Simulation summary

Crystal; Space group; Theory; Result; observed
CaMgGe2O6; #15; r²SCAN; "hole mass (at 4° from [10−1]) 1.1 m_e; hole mass (along b) 6.4 m_e; hole mass (at 30° from the normal to the ab plane) 8.2 m_e"; -
C2H10Cl2N2; #14; r2SCAN+rVV10; "hole mass (at 4° from c) 0.98 m_e; hole mass (along b) 2.7 m_e; hole mass (at 4° from the normal to the bc plane) 2.9 m_e"; -
K4CdPd3O8; #12; r²SCAN; "hole mass (at 9° from the normal to the bc plane) 1.0 m_e; hole mass (along b) 2.9 m_e; hole mass (at 9° from c) 5.1 m_e"; -
C3H7NO7Zn; #19; r2SCAN+rVV10; "hole mass (along b) 2.3 m_e; hole mass (along a) 4.4 m_e; hole mass (along c) 7.4 m_e"; -
BiMg2O2(PO4); Cmcm; r²SCAN; "hole mass (along c) 1.3 m_e; hole mass (along a) 2.2 m_e; hole mass (along b) 27 m_e"; -
(ClO2)BF4; Cc; r2SCAN+rVV10; "hole mass (at 12° from a) 23 m_e; hole mass (along b) 32 m_e"; -
Fr3(HSeO4)(SeO4); Cm; r²SCAN; hole mass (along b) 23 m_e; -
HgH2SCl2; Cmc21; r2SCAN+rVV10; "hole mass (along a) 2.4 m_e; hole mass (along c) 3.6 m_e; hole mass (along b) 6.6 m_e"; -
CsLiSeCl6; #149; r2SCAN+rVV10; "hole mass (in the ab plane) 13 m_e; hole mass (along c) 16 m_e"; -
ordered In0.5Al0.5Cl2; #62; r2SCAN+rVV10; "hole mass (along a) 1.1 m_e; hole mass (along b) 4.0 m_e; hole mass (along c) 4.1 m_e"; -
sodium trimetaphosphate (NaPO3); -; r²SCAN; "hole mass (along a) 17 m_e; hole mass (along b) 18 m_e"; -
Li4IrTcO6; #5; r²SCAN; "hole mass (at 12° from [10−1]) 2.1 m_e; hole mass (at 12° from [101]) 4.7 m_e; hole mass (along b) 17 m_e"; -
Sr6Pd5O15; #5; r²SCAN; "hole mass (along a) 30 m_e; hole mass (along b) 41 m_e"; -
C8H7ClFNO; #9; r2SCAN+rVV10; "hole mass (along a) 3.0 m_e; hole mass (normal to the ab plane) 47 m_e"; -
K2AsOF5; #107; r²SCAN; "hole mass (in the ab plane) 6.7 m_e; hole mass (along c) 9.5 m_e"; -
Mg2CdZnO4; I-42m; r²SCAN; "hole mass (in the ab plane) 2.0 m_e; hole mass (along c) 3.7 m_e"; -
Rb3AcPu2O9; #164; r²SCAN; hole mass (in the ab plane) 4.5 m_e; -
BaAs2Te4; #43; r2SCAN+rVV10; "hole mass (along c) 0.59 m_e; hole mass (along a) 0.88 m_e; hole mass (along b) 1.5 m_e"; -
C24H30Cl2N6Pd; #2; r2SCAN+rVV10; hole mass (at 2° from [1−10]) 6.9 m_e; -
PbS; #176; r2SCAN+rVV10; "hole mass (in the ab plane) 1.1 m_e; hole mass (along c) 0.45 m_e"; "PbS (Fm-3m): hole mass 0.1 m_e; PbS (halite, Fm-3m): hole mass 0.1 m_e (density-of-states)"
C6H5FN2O4; #7; r2SCAN+rVV10; "hole mass (along c) 7.0 m_e; hole mass (along b) 7.3 m_e"; -
Ba4PSe2Cl; #10; r2SCAN+rVV10; "hole mass (along b) 0.37 m_e; hole mass (along [101]) 0.97 m_e; hole mass (along [10−1]) 5.0 m_e"; -
Li2PbTcCl8; #2; r2SCAN+rVV10; "hole mass (along c) 1.0 m_e; hole mass (at 3° from the normal to the bc plane) 5.1 m_e; hole mass (at 13° from the normal to the ac plane) 9.2 m_e"; -
K2Ni2HfSe4; #2; r²SCAN; "hole mass (at 19° from the normal to the ac plane) 0.27 m_e; hole mass (at 5° from a) 3.4 m_e; hole mass (at 2° from the normal to the ab plane) 35 m_e"; -